Calculated properties

r2SCAN+U run on BaV(PO4)2 in P-1, triclinic finished: magnetisation μ0M = 0.073 T
r²SCAN run on La2Fe5C4 in Fmmm finished: magnetisation μ0M = 0.26 T, spin polarization ratio at the Fermi level = -30 %
r²SCAN run on Sr5Zn in C2/m finished: magnetisation μ0M = 0.002 T, spin polarization ratio at the Fermi level = 8 %
r2SCAN+U run on CsNpGeI6 in C2, monoclinic finished: magnetisation μ0M = 0.099 T
r2SCAN+rVV10 run on 2H-NbSe2 finished: magnetisation μ0M = 0.15 T, spin polarization ratio at the Fermi level = -62 %
r2SCAN+rVV10 run on Rb2MnSc2Se6 in C2/m, monoclinic finished: magnetisation μ0M = 0.11 T
r2SCAN+rVV10 run on MnTi4Te8 in C2/m, monoclinic finished: magnetisation μ0M = 0.097 T, spin polarization ratio at the Fermi level = -60 %
r²SCAN run on Sc3NbCo8 in R3m, rhombohedral finished: magnetisation μ0M = 0.60 T, spin polarization ratio at the Fermi level = -32 %
r²SCAN run on Fe3Ni in I4/mmm, tetragonal finished: magnetisation μ0M = 2.29 T, spin polarization ratio at the Fermi level = -64 %
r²SCAN run on ReTc2Se4 in P1 finished: magnetisation μ0M = 0.078 T, spin polarization ratio at the Fermi level = 30 %
r²SCAN run on CrNi2Pd in P4/mmm, tetragonal finished: magnetisation μ0M = 0.17 T, spin polarization ratio at the Fermi level = -41 %
r²SCAN run on PuFeAl in C2/m, monoclinic finished: magnetisation μ0M = 0.73 T, spin polarization ratio at the Fermi level = 57 %
r²SCAN run on Cr4Ni15Zn in P4/mmm finished: magnetisation μ0M = 0.38 T, spin polarization ratio at the Fermi level = 88 %
r2SCAN+rVV10 run on MnUTe3 in Cmcm, orthorhombic finished: magnetisation μ0M = 0.58 T, spin polarization ratio at the Fermi level = 94 %
r²SCAN run on La2Pt3Al9 in C2/c, monoclinic finished: magnetisation μ0M = 0.033 T, spin polarization ratio at the Fermi level = 33 %
r²SCAN run on La5CuIn4 in P4/mmm, tetragonal finished: magnetisation μ0M = 0.012 T, spin polarization ratio at the Fermi level = 5 %
r2SCAN+rVV10 run on Tl3Y2PaS6 in C2/m, monoclinic finished: magnetisation μ0M = 0.052 T, spin polarization ratio at the Fermi level = 25 %
r2SCAN+rVV10 run on AgPu2S4 in Fd-3m, cubic finished: magnetisation μ0M = 0.58 T, spin polarization ratio at the Fermi level = 100 %
r²SCAN run on VPd5Pt2 in Pbam finished: magnetisation μ0M = 0.069 T, spin polarization ratio at the Fermi level = 33 %
r²SCAN run on Mn2GaS4 in Fd-3m finished: magnetisation μ0M = 0.79 T, spin polarization ratio at the Fermi level = 93 %
r²SCAN run on Fe6Ge5 in C2/m finished: magnetisation μ0M = 1.02 T, spin polarization ratio at the Fermi level = -28 %
r²SCAN run on WFe5 in F-43m, cubic finished: magnetisation μ0M = 1.80 T, spin polarization ratio at the Fermi level = -39 %
r²SCAN run on Ca3Ce2PaN6 in C2/m, monoclinic finished: magnetisation μ0M = 0.061 T, spin polarization ratio at the Fermi level = 100 %
r2SCAN+U run on CsInNpCl6 in P312, trigonal finished: magnetisation μ0M = 0.097 T
r²SCAN run on Hf5Mn4Co in P4/mmm, tetragonal finished: magnetisation μ0M = 0.37 T, spin polarization ratio at the Fermi level = -52 %
r2SCAN+U run on Li4AgCu3F12 in Im-3, cubic finished: magnetisation μ0M = 0.12 T, spin polarization ratio at the Fermi level = 100 %
r²SCAN run on quadruple perovskite YCu3Mn4O12 finished: magnetisation μ0M = 0.62 T, spin polarization ratio at the Fermi level = 100 %; vs observed: saturation moment per atom 0.47 μB (distorted perovskite, NaMn7O12 type, 4.2 K, magnetisation isotherms)
r2SCAN+U run on ZnVSiO5 in P-1 finished: magnetisation μ0M = 0.13 T
r²SCAN run on ZrMn5P3 in P2_1/m, monoclinic finished: magnetisation μ0M = 0.074 T, spin polarization ratio at the Fermi level = -27 %
r2SCAN+U run on Rb2AgCeBr6 in P2_1/c, monoclinic finished: magnetisation μ0M = 0.033 T
r²SCAN run on Ni2Pt6Zn in P4_2/mnm, tetragonal finished: magnetisation μ0M = 0.24 T, spin polarization ratio at the Fermi level = -38 %
r2SCAN+rVV10 run on RbNp2S4 in P2/m, monoclinic finished: magnetisation μ0M = 0.37 T, spin polarization ratio at the Fermi level = 100 %